Q: What does r2SCAN + SOC give for Li3TaS4 (P-43m)?
A: The valence-band spin splitting is 0.00 meV and the CB spin splitting is 0.00 meV.